| Formula | Space group | Functional | Absolute difference between majority- and minority-spin VBM energies [eV] | Opposite-spin conduction band edge above the CBM [eV] |
|---|---|---|---|---|
| CsMoF6 | Immm, orthorhombic | r²SCAN+U | 2.99 | 0.53 |
| CoAl4B2O10 | P21/c | r²SCAN+U | 0.27 | 2.40 |
| Tl2VF6 | C2/m, monoclinic | r²SCAN+U | 1.41 | 0.78 |
| Rb4CrS4 | P42/nmc, tetragonal | r²SCAN+rVV10 | 0.83 | 0.82 |
| dimanganese trisulfate (Mn2(SO4)3) | P21/c, monoclinic | r²SCAN+U | 0.65 | 2.30 |
| C20H40CuN6O6 | P-1, triclinic | r²SCAN+rVV10 | 0.43 | 1.31 |
| Mg2Mn3O8 | P63mc, hexagonal | r²SCAN+U | 0.35 | 0.63 |
| C32H28N4NiO8 | P-1, triclinic | r²SCAN+rVV10 | 0.34 | 0.00 |
| Sr2YTcO6 | P21/c, monoclinic | r2SCAN | 1.75 | 0.65 |
| Ba3CdRuO6 | R-3c, rhombohedral | r2SCAN | 0.55 | 1.49 |
| Tl2BaFe3F12 | C2/m, monoclinic | r²SCAN+U | 1.58 | 0.09 |
| K4YNp3O12 | C2/m | r²SCAN+U | 1.07 | 0.05 |
| C12H24MnN10O10 | P-1, triclinic | r²SCAN+rVV10 | 1.70 | 0.00 |
| Ba7Nb(BO3)6 | R-3, rhombohedral | r2SCAN | 2.62 | 0.39 |
| Cs3CoCl7 | P21/c | r²SCAN+U+rVV10 | 0.11 | 1.12 |
| C11H10ClCuN3O2 | P-1, triclinic | r²SCAN+rVV10 | 0.17 | 1.55 |
| ilmenite-type NiMnO3 | R-3, rhombohedral | r²SCAN+U | 0.08 | 0.69 |
| LiVHP3O10 | P2/c | r²SCAN+U | 1.97 | 1.25 |
| NaLaUS4 | Imma | r²SCAN+rVV10 | 1.98 | 0.87 |